DFT results

Pt3Rh (space group Pm-3m, no. 221), lattice fixed to that of Mn3Rh by PBEsol -> lowest q = 0 optical phonon frequency ν_opt (minus sign if imaginary) 226.9 cm-1